orthorhombic Tm3Cu4Si4 (Immm) by r2SCAN -> conventional cell volume (Z = 2) 354.4 Å³